1. Fe6GeSi (space group P4/mmm): r2SCAN rms displacement along one axis at 0 K (Fe) 0.042 Å, rms displacement along one axis at 0 K (Ge) 0.040 Å, rms displacement along one axis at 0 K (Si) 0.053 Å
2. Nb₅Se₄ (space group I4/m), dilute Al solute: r2SCAN (remark: it replaces Se; with a chemical potential of -1.76 eV for the replaced atom) heat of solution from its element -0.03 eV
3. MgHf₃N (space group Pm3̄m): LAK calculated band gap 0.00 eV
4. Re23OsAl24Si24 (space group Amm2): r2SCAN volume 13.4 Å³ per atom
5. Sr3Zn (space group P4/mmm), +2% biaxial strain in the (001) plane: LDA density of states within about 0.2 eV of the Fermi level 0.739 states/eV per atom, mean Fermi velocity 4.052 10⁵ m/s, energy relative to the unstrained cell 3.383 meV/atom, mean in-plane stress, positive in tension 0.786 GPa
6. Sr₂YFeO₅ (space group Cmc2₁): r2SCAN mean field temperature 486 K, Curie Weiss temperature -488 K, magnon bandwidth 53 meV, fastest magnon speed 27 km/s
7. AlPSe₃ (space group R3), sheet, 2 layers thick: r²SCAN+D3(BJ) (remark: doubtful) surface ionization energy 4.34 eV
8. Ca6PtAu5 (space group Cmmm): r2SCAN unscreened plasma energy of free electrons 6.30 eV, lowest plasmon 10.85 eV, plasmonic quality −ε1/ε2 at 633 nm 0.19, sunlight absorbed by an opaque piece 34 %, daylight through a 10 nm film 39 %, width of hyperbolic range 0.00 eV
9. NiCo2S4 (space group Fd-3m): r2SCAN resistivity at 300 K 45.0 μΩ cm [experimental value: resistivity = 800 μΩ cm (spinel, 298 K)]
10. Sc₂C (discandium carbide) (space group Fd3̄m): r2SCAN net magnetic moment 0.00 μB per atom
11. Fe₂CoRh₆ (space group Fmmm): r2SCAN net magnetic moment 0.00 μB per atom
12. MgAgAs-type YAuPb: r²SCAN + SOC (remark: The undoped crystal's own electrons and holes change the coefficient by 10 μV/K or more up to 10²⁰ per cm³ at 300 K, up to 10²⁰ at 600 K and up to 10²⁰ at 900 K, and the second set's often at heavier doping and lower temperature too. Those values, of which some even have their sign reversed, hang on the overlap, and on giving electrons and holes the same relaxation time. r2SCAN can close a real gap. HSE06 gives these bands no gap) undoped conductivity over relaxation time (300 K) 9.0 ×10¹⁸ per Ω m s, undoped conductivity over relaxation time (600 K) 13 ×10¹⁸ per Ω m s, undoped conductivity over relaxation time (900 K) 18 ×10¹⁸ per Ω m s
13. RbDyO₂(101̄4) (R3̄m)/Ga₂Te₅(121) (I4/m), fit 2: r²SCAN+rVV10 work of separation 0.603 J/m², shortest distance across 1.81 Å, interface dipole -1.37 eV
14. Tl₃CdPu₂S₆ (space group C2/m): r²SCAN+rVV10 electrons per atom (filled shells, Tl 6s) 1.9, band centre from the valence band top (filled shells, Tl 6s) -4.70 eV, electrons per atom (filled shells, Tl 6p) 0.9, electrons per atom (filled shells, Cd 4d) 10, band centre from the valence band top (filled shells, Cd 4d) -8.62 eV, electrons per atom (filled shells, Pu 6d) 2.2
15. CaPd₄InSn₂ (space group R3̄m): r2SCAN interband ε2 (3 eV) 11, interband ε2 (5 eV) 6.9
16. Cu₂MgSiO₄ (space group C2/m): HSE06 bulk modulus 159 GPa
17. Na₂Ba₃PaS₆ (space group C2/m): r²SCAN+rVV10 shifted to the HSE06 gap calculated onset above band gap 0.36 eV, onset of direct absorption at 10 per μm 4.39 eV, direct absorption at 589 nm 0.66 per μm, efficiency of an ideal solar cell 0.5 μm thick by direct absorption 13.8 %
18. β-Rh₂As: r2SCAN bulk modulus 205 GPa
19. Ba₆MgAg₃ (space group P2₁/m): r2SCAN energy above hull 61 meV/atom, cohesive energy 2.37 eV/atom, density 4.30 g/cm³
20. PaN(100) (Fm3̄m)/HfO₂(001) (P4₂/nmc) Schottky contact: r²SCAN+rVV10 with HSE06 band edges (remark: this method failed a lab check: a barrier's change between two metals on one substrate) electron barrier 0.52 eV, hole barrier 5.78 eV
21. BaMg₄Mn₆O₁₅ (space group Im3̄m): r²SCAN+U rms displacement along one axis at 298 K (Ba) 0.180 Å, rms displacement along one axis at 298 K (Mg) 0.072 Å, rms displacement along one axis at 298 K (Mn) 0.060 Å, rms displacement along one axis at 298 K (O) 0.080 Å
22. LaPdSn (space group Pnma), (001) surface, ending in PdSn over La: r2SCAN outer atoms move out from slab middle (Sn) 0.00 Å, outer atoms move out from slab middle (Pd) -0.42 Å
23. Te₂SO₇ (space group Pmn2₁), V_O center, on the 2a site, fractional coordinates 0, 0.06, 0.91: HSE06 (remark: The perfect crystal gains by a distortion that a defect or a carrier set off in another calculation, so it is probably unstable at 0 K, and these numbers are for the undistorted form) transition level above valence band (+2/0) 1.86 eV, transition level below conduction band (+2/0) 2.59 eV
24. CoSi(100) (P2₁3)/CoO(100) (Fm3̄m) Schottky contact: r²SCAN+rVV10 with HSE06 band edges (remark: this method failed a lab check: a barrier's change between two metals on one substrate) electron barrier 1.76 eV, hole barrier 1.85 eV
25. BaAsS2 (space group P21/c): r²SCAN+rVV10 elastic constant (C44) 19.2 GPa, elastic constant (C55) 15.4 GPa, elastic constant (C66) 16.5 GPa, elastic constant (C15) 7.2 GPa, elastic constant (C25) 0.3 GPa, elastic constant (C35) -5.0 GPa
26. Ti₄Ta₂Nb₂Mo (space group P1̄): r2SCAN elastic constant (C24) 0.7 GPa, elastic constant (C25) -2.3 GPa, elastic constant (C26) 1.0 GPa, elastic constant (C34) 3.2 GPa, elastic constant (C35) -1.5 GPa, elastic constant (C36) -3.0 GPa
27. KAgPS₃ (space group C2/m): r²SCAN+rVV10 hole mass (along b) 0.47 m_e, hole mass (at 14° from [101]) 0.83 m_e, hole mass (at 10° from [10−1]) 3.1 m_e
28. LaCrTe3 (space group Pnma): r²SCAN+rVV10 electrons per atom (filled shells, La 5d) 1.9, electrons per atom (filled shells, La 4f) 0.2, band centre from the valence band top (filled shells, La 4f) -2.09 eV, electrons per atom (filled shells, Cr 3d) 4.8, band centre from the valence band top (filled shells, Cr 3d) -2.60 eV, electrons per atom (filled shells, Te 5s) 1.7
29. wurtz-kesterite Ag₂ZnSiS₄, holes: HSE06 + SOC Seebeck coefficient at 900 K (doping 1e+18 per cm³) 770 μV/K, Seebeck coefficient at 900 K (doping 1e+19 per cm³) 572 μV/K, Seebeck coefficient at 900 K (doping 1e+20 per cm³) 377 μV/K, Seebeck coefficient at 900 K (doping 1e+21 per cm³) 201 μV/K
30. CaSi (calcium monosilicide) (space group Cmcm): r2SCAN mean interband ε2 from 800 to 2500 nm 7.9
31. Li2SO4·H2O (space group P21): r2SCAN elastic constant (C46) -0.7 GPa
32. La₂Pd₃Ge₃ (space group Pmmn): r2SCAN mean interband ε2 from 800 to 2500 nm 27